Computed values

Within r2SCAN+rVV10, YScAsTe (space group R3m) is found to have a mean Bader basin volume (Y) of 17.1 Å³, a mean Bader basin volume (Sc) of 11.7 Å³, a mean Bader basin volume (As) of 32.1 Å³ and a mean Bader basin volume (Te) of 38.0 Å³. Within HSEsol, a substitutional N impurity at the C site (site 6 of 7) in Hf₂Ta₃Nb₂C₇ (space group I4mm) (doped with 14.3% nitrogen) is found to have a density of states within about 0.4 eV of the Fermi level of 0.237 states/eV per atom. CuMgScTe₃ (space group P2₁/m) was studied in r2SCAN+rVV10, where its mean Bader charge (Cu) equals 0.10 e, its mean Bader charge (Mg) equals 1.66 e, its mean Bader charge (Sc) equals 1.68 e and its mean Bader charge (Te) equals -1.14 e. W₂AlGeSi₂ (space group Aem2) was studied in DFT (r2SCAN), where its net moment equals 0.00 μB per atom. BaAgZn₂ (space group R3̄m) was studied in DFT (LDA), where its density of states within about 0.4 eV of the Fermi level equals 0.675 states/eV per atom. Within r2SCAN+rVV10, tetragonal InGaAs₂(100) [zincblende (110)] with a tetragonal K₂MgH₄(001) overlayer is found to have a work of separation of 0.49 J/m², a shortest distance across of 1.84 Å and an interface dipole of -3.05 eV. NiO₂ (space group R3̄m) was studied in r2SCAN+U+rVV10, where its gap slope with pressure equals -87.6 meV/GPa, its computed gap slope with log volume equals 2.98 eV, its computed least direct gap slope with log volume equals 2.14 eV and its hydrostatic bulk modulus equals 34.0 GPa. AgZnFeF₆ (space group P3̄1c) (at 300 kelvin) was studied in r2SCAN+U, where its lattice thermal conductivity equals 1.6 W/(m K), its isotopically pure lattice thermal conductivity equals 1.6 W/(m K), its lattice thermal conductivity in 100 nm grains equals 1.4 W/(m K), its lattice thermal diffusivity equals 0.61 mm²/s, its isochoric heat capacity equals 2.61 MJ/(m³ K) and its heat capacity weighted anharmonic linewidth percent of frequency equals 5.3. YCr₂Fe₂Al₈ (space group Fmmm) (double counting: fixed, bands: pbesol, kelvin: 600) was studied in PBEsol+DMFT at 600 K with a fixed double counting, where its magnetic ions' share of the states at the poorer edge of the gap by DMFT, taken as 0 if there is no gap or a wide band sets it equals 0.00 %. Li₂AgSn₂ (space group I4₁/amd) was studied in r2SCAN+rVV10, where its energy of formation equals -0.32 eV per atom. CH₃Cl₃Te (space group P2₁/c) was studied in r2SCAN+rVV10, where its elastic constant (C44) equals 6.6 GPa, its elastic constant (C55) equals 5.2 GPa, its elastic constant (C66) equals 4.5 GPa, its elastic constant (C15) equals -0.2 GPa, its elastic constant (C25) equals 0.5 GPa and its elastic constant (C35) equals -1.5 GPa. Within DFT-PBEsol, CsClF (space group I4/mmm) is found to have an energy of formation of -1.89 eV per atom. Within DFT (r2SCAN), interstitial In diffusion in ordered ferroelectric Hf₀.₅Zr₀.₅O₂ (singly positive) is found to have a migration barrier (along [1 0 0]) of 1.41 eV, a upper bound on the migration barrier (within the (0 1 0) plane) of 1.49 eV and a upper bound on the migration barrier (in all three dimensions) of 1.91 eV. Y₅Pd₄Si₆ (space group Immm) was studied in DFT (r2SCAN), where its elastic constant (C11) equals 200 GPa, its elastic constant (C12) equals 90.1 GPa, its elastic constant (C13) equals 63.7 GPa, its elastic constant (C22) equals 212 GPa, its elastic constant (C23) equals 77.2 GPa and its elastic constant (C33) equals 187 GPa. Within r2SCAN+rVV10, K₂LaCl₅ (space group Pnma) is found to have a mean Bader charge (K) of 0.86 e, a mean Bader charge (La) of 2.12 e and a mean Bader charge (Cl) of -0.77 e. Cs₂LiAuCl₆ (space group I4/mmm) was studied in r2SCAN+rVV10, where its computed least direct gap with spin-orbit coupling equals 1.66 eV.